We ran r2SCAN meta-GGA on D019 Mn3Ga in P63/mmc and found that its Mn 3d PDOS at EF (states/eV/Mn atom) is 0.59, its Ga 4s PDOS at EF (states/eV/Ga atom) is 0.035 and its Ga 4p PDOS at EF (states/eV/Ga atom) is 0.21. We ran r2SCAN meta-GGA on SrCaPdAu in Amm2, no. 38 and found that its Sr 4d PDOS at EF (states/eV/Sr atom) is 0.41, its Ca 3d PDOS at EF (states/eV/Ca atom) is 0.30, its Pd 4d PDOS at EF (states/eV/Pd atom) is 0.090 and its Au 5d PDOS at EF (states/eV/Au atom) is 0.032. We ran r2SCAN meta-GGA on Sc4PdC2 in Cmcm, no. 63 and found that its Sc 3d PDOS at EF (states/eV/Sc atom) is 0.74, its Pd 4d PDOS at EF (states/eV/Pd atom) is 0.11 and its C 2p PDOS at EF (states/eV/C atom) is 0.17. When Sc4HfCo5 in P4/mmm, no. 123 is calculated with r2SCAN meta-GGA, the Sc 3d PDOS at EF (states/eV/Sc atom) is 0.27, the Hf 5d PDOS at EF (states/eV/Hf atom) is 0.37 and the Co 3d PDOS at EF (states/eV/Co atom) is 0.16. When La2YCu2Al7 in R-3m, no. 166 is calculated with r2SCAN meta-GGA, the La 5d PDOS at EF (states/eV/La atom) is 0.66, the La 4f PDOS at EF (states/eV/La atom) is 0.069, the Y 4d PDOS at EF (states/eV/Y atom) is 0.76, the Cu 3d PDOS at EF (states/eV/Cu atom) is 0.061 and the Al 3p PDOS at EF (states/eV/Al atom) is 0.24. We ran r2SCAN+rVV10 on NaCl-type neptunium monobismuthide and found that its Np 6d PDOS at EF (states/eV/Np atom) is 0.15, its Np 5f PDOS at EF (states/eV/Np atom) is 0.13, its Bi 6s PDOS at EF (states/eV/Bi atom) is 0.001 and its Bi 6p PDOS at EF (states/eV/Bi atom) is 0.055. When Sr6PtAg5 in Cmmm, no. 65 is calculated with r2SCAN meta-GGA, the Sr 4d PDOS at EF (states/eV/Sr atom) is 0.95, the Pt 5d PDOS at EF (states/eV/Pt atom) is 0.12 and the Ag 4d PDOS at EF (states/eV/Ag atom) is 0.028. When Ti10In3Sb3 in P-62m, no. 189 is calculated with r2SCAN meta-GGA, the Ti 3d PDOS at EF (states/eV/Ti atom) is 0.92, the In 5s PDOS at EF (states/eV/In atom) is 0.004, the In 5p PDOS at EF (states/eV/In atom) is 0.078, the Sb 5s PDOS at EF (states/eV/Sb atom) is 0.003 and the Sb 5p PDOS at EF (states/eV/Sb atom) is 0.050. When YSc3Al8 in P3m1, no. 156 is calculated with r2SCAN meta-GGA, the Y 4d PDOS at EF (states/eV/Y atom) is 0.87, the Sc 3d PDOS at EF (states/eV/Sc atom) is 1.05 and the Al 3p PDOS at EF (states/eV/Al atom) is 0.24. When Hf5Mn4Al in P4/mmm, no. 123 is calculated with r2SCAN meta-GGA, the Hf 5d PDOS at EF (states/eV/Hf atom) is 0.53, the Mn 3d PDOS at EF (states/eV/Mn atom) is 0.75 and the Al 3p PDOS at EF (states/eV/Al atom) is 0.12. When Ba2LaAg6 in P6/mmm, no. 191 is calculated with r2SCAN meta-GGA, the Ba 5d PDOS at EF (states/eV/Ba atom) is 0.88, the La 5d PDOS at EF (states/eV/La atom) is 1.73, the La 4f PDOS at EF (states/eV/La atom) is 0.20 and the Ag 4d PDOS at EF (states/eV/Ag atom) is 0.034. When Ti2AuGa in P4/mmm, no. 123 is calculated with r2SCAN meta-GGA, the Ti 3d PDOS at EF (states/eV/Ti atom) is 0.87, the Au 5d PDOS at EF (states/eV/Au atom) is 0.12, the Ga 4s PDOS at EF (states/eV/Ga atom) is 0.016 and the Ga 4p PDOS at EF (states/eV/Ga atom) is 0.14.